Computed values

Q: What does DFT-HSE06 give for a (100)-oriented surface of Lu2TlF7 in Cmmm, orthorhombic (thickness t = 13.7 Å)?
A: The mean nearest-neighbor separation is 2.233 Å, the film thickness measured between the outermost atomic centers is 13.21 Å and the minimum distance between any two atoms is 2.073 Å.

Task: estimate the DFT-r2SCAN result for HGaO2 in R-3m, rhombohedral (in the unit cell of HAlO2).
Answer: mean nearest-neighbor separation 1.376 Å and ⟨d⟩ from the Ga site to its 6 NNs 1.943 Å

Task: estimate the DFT-r2SCAN result for a (110)-oriented surface of InNiBi in F-43m, cubic (thickness t = 6.7 Å).
Answer: mean nearest-neighbor separation 2.679 Å, film thickness measured between the outermost atomic centers 4.830 Å and minimum distance between any two atoms 2.567 Å

Task: estimate the DFT-r2SCAN result for a (10-10)-oriented surface of Mg3Y3CuSi2 in P-62m, hexagonal (thickness t = 12.4 Å).
Answer: mean nearest-neighbor separation 2.799 Å, film thickness measured between the outermost atomic centers 11.23 Å and minimum distance between any two atoms 2.682 Å

Task: estimate the DFT-r2SCAN result for PtNiGe2Si2 in R-3m (+2.4% uniaxial strain along [0001], other dimensions held).
Answer: mean nearest-neighbor separation 2.467 Å, shortest bond length from Si to its first coordination sphere 2.446 Å and first-shell Si bond distance (max.) 2.522 Å

Q: What does DFT-r2SCAN give for TiIr5 in F-43m (on the lattice of TiCo5)?
A: The mean nearest-neighbor separation is 2.451 Å and the mean distance between the Ir site and its first-shell neighbors is 2.494 Å.

Task: estimate the DFT-r2SCAN result for SrNiP in P-6m2, hexagonal (in the unit cell of SrPtP).
Answer: mean nearest-neighbor separation 2.670 Å and ⟨d⟩ from the Ni site to its 3 NNs 2.365 Å

Q: What does DFT-HSE06 give for AuBC4N4 in P-43m (on the lattice of CuBC4N4)?
A: The mean nearest-neighbor separation is 1.269 Å and the ⟨d⟩ from the Au site to its 4 NNs is 2.047 Å.

Q: What does DFT-PBEsol give for a (100)-oriented surface of SrSnS2 in P21/m, monoclinic (thickness t = 8.4 Å)?
A: The mean nearest-neighbor separation is 2.688 Å, the film thickness measured between the outermost atomic centers is 7.657 Å and the minimum distance between any two atoms is 2.553 Å.

Q: What does HSE06+D3 give for an ultrathin sheet of Zr3SSe5 in P31m, trigonal (number of layers: 1)?
A: The mean nearest-neighbor separation is 2.627 Å, the thickness d from the bottommost to the topmost atom is 3.153 Å and the a is 6.515 Å.

Task: estimate the DFT-HSE06 result for Rb4HClBr2 in P2/m, monoclinic (under uniaxial strain of -3% in the [001] direction, other dimensions fixed).
Answer: mean nearest-neighbor separation 3.231 Å, shortest bond length from Cl to its first coordination sphere 3.239 Å and first-shell Cl bond distance (max.) 3.292 Å

Task: estimate the DFT-HSE06 result for Ga4NP2As in I-42m (+3.6% shear strain between [110] and [001]).
Answer: mean nearest-neighbor separation 2.136 Å, shortest bond length from N to its first coordination sphere 1.986 Å and first-shell N bond distance (max.) 2.012 Å

Task: estimate the r2SCAN+rVV10 result for a sheet of GeSeTe in P21/m (1 layer).
Answer: mean nearest-neighbor separation 2.598 Å, thickness d from the bottommost to the topmost atom 3.017 Å, a 3.885 Å and cell length b 8.023 Å

Task: estimate the DFT-PBEsol result for TiFeN in P4/nmm (spins 90° spiral).
Answer: mean nearest-neighbor separation 1.976 Å

Task: estimate the DFT-HSE06 result for NaLi2MoF6 in R-3 (+3% uniaxial strain along [0001], other dimensions held).
Answer: mean nearest-neighbor separation 1.935 Å and shortest bond length from F to its first coordination sphere 1.871 Å

Task: estimate the DFT-PBEsol result for a (010)-oriented surface of CoMnS3 in P21/m, monoclinic (thickness t = 11.4 Å) (remark: doubtful).
Answer: mean nearest-neighbor separation 2.172 Å, film thickness measured between the outermost atomic centers 10.28 Å and minimum distance between any two atoms 2.076 Å